DFT results

According to r2SCAN + spin-orbit coupling, Sc2FeIr9 (P4/mmm) has a magnetic anisotropy constant of 1.74 MJ/m³ and a magnetic anisotropy energy of 1.9 meV per magnetic atom.
According to r2SCAN + spin-orbit coupling, Co₇Y₂ (#166) has a magnetic anisotropy constant of 2.72 MJ/m³, a magnetic anisotropy energy of 0.31 meV per magnetic atom, a magnetic anisotropy field of 7.5 T, a magnetic hardness parameter of 2.01, a bound on the energy product of 168 kJ/m³ and a spin magnetisation of 0.92 T. Experiment gives Co7Y2 (phase not stated) a saturation moment per atom of 0.822 μB.
At the r2SCAN + spin-orbit coupling level, Mn₂Ag₂GeS₆ (#12) shows a magnetic anisotropy constant of 0.53 MJ/m³ and a magnetic anisotropy energy of 0.35 meV per magnetic atom.
According to r2SCAN + spin-orbit coupling, MnK₆S₄ (#186) has a magnetic anisotropy constant of 0.0030 MJ/m³ and a magnetic anisotropy energy of 0.0059 meV per magnetic atom.
According to r2SCAN + spin-orbit coupling, ZnCoFe₁₄ (#65) has a magnetic anisotropy constant of 0.22 MJ/m³, a magnetic anisotropy energy of 0.017 meV per magnetic atom, a magnetic anisotropy field of 0.23 T, a magnetic hardness parameter of 0.22, a bound on the energy product of 394 kJ/m³ and a spin magnetisation of 2.38 T.
According to r2SCAN + spin-orbit coupling, PtPdRhMn (#47) has a magnetic anisotropy constant of 2.25 MJ/m³ and a magnetic anisotropy energy of 0.81 meV per magnetic atom.
According to r2SCAN + spin-orbit coupling, Hf2MnCo6 (Fmmm) has a magnetic anisotropy constant of 1.25 MJ/m³, a magnetic anisotropy energy of 0.13 meV per magnetic atom, a magnetic anisotropy field of 2.8 T, a magnetic hardness parameter of 1.13, a bound on the energy product of 245 kJ/m³ and a spin magnetisation of 1.11 T.
According to r2SCAN + spin-orbit coupling, V3Ga2Al (Cmmm) has a magnetic anisotropy constant of 0.51 MJ/m³ and a magnetic anisotropy energy of 0.092 meV per magnetic atom.
At the r2SCAN + spin-orbit coupling level, IrMnZnO₆ (#163) shows a magnetic anisotropy constant of 21.9 MJ/m³ and a magnetic anisotropy energy of 6.4 meV per magnetic atom.
At the r2SCAN + spin-orbit coupling level, Zr6MnBi2 (P-62m) shows a magnetic anisotropy constant of 0.19 MJ/m³ and a magnetic anisotropy energy of 0.25 meV per magnetic atom.
At the r2SCAN + spin-orbit coupling level, IrMn₂Ge (#123) shows a magnetic anisotropy constant of 4.24 MJ/m³ and a magnetic anisotropy energy of 0.74 meV per magnetic atom.
According to r2SCAN + spin-orbit coupling, ScFeF₆ (#148) has a magnetic anisotropy constant of -0.11 MJ/m³ and a magnetic anisotropy energy of -0.078 meV per magnetic atom.